Computed values

- NaCsTe in P-6m2, no. 187: PET-OMAD-S (machine-learned potential) unit cell volume 124.4 Å³, number of atoms in the cell 3
- ordered Ga₀.₅Al₀.₅P in P-4m2, no. 115: GFN1-xTB (tight binding) unit cell volume (4 atoms) 87.69 Å³, volume per atom 21.92 Å³
- Al₃Pd₂PtZr₃ in P-62m, no. 189: DFT-r2SCAN unit cell volume 159.7 Å³, number of atoms in the cell 9
- LuYH₂O₂S₂ in Pm, no. 6: DFT-PBEsol unit cell volume 117.0 Å³, number of formula units Z 1
- TiAlSiN in P6₃mc, no. 186: MACE-MPA-0 (machine-learned potential) (remark: doubtful: it relaxed to a cell whose proportions differ from the given one's by over 8%) unit cell volume 97.28 Å³, number of formula units Z 2
- Mn6CrO7 in C2/m: r2SCAN+U unit cell volume (28 atoms) 306.6 Å³
- Ni₃Pd₃Mn₂ in Pmmm, no. 47: SevenNet-l3i5 (machine-learned potential) unit cell volume (Z = 1) 104.6 Å³
- WPbCa₂O₆ in C2/m, no. 12: DFT (LDA) unit cell volume (Z = 2) 274.8 Å³